Computed values

r²SCAN+U gives K2CrOF5 [Cmcm] a second-order elastic constant C44 of 13.6 GPa, a second-order elastic constant C55 of 12.0 GPa and a second-order elastic constant C66 of 9.4 GPa.
r²SCAN+rVV10 predicts that the (21-30) surface of Hf2Sn [P63/mmc] has a surface formation energy of 1.76 J/m².
PBEsol predicts that orthorhombic Sc2RbCl7 [Cmmm] (+3% biaxial strain in the (001) plane, other dimensions held) has a lowest ω_opt(Γ) (< 0 if imaginary) of 36.47 cm^-1, a mean clamped-ion dielectric constant of 3.693 and an orientationally averaged refractive index in the long-wavelength limit of 1.922.
HSE06 gives trigonal HgY2I6 [P-31m] a calculated electronic band gap of 2.53 eV.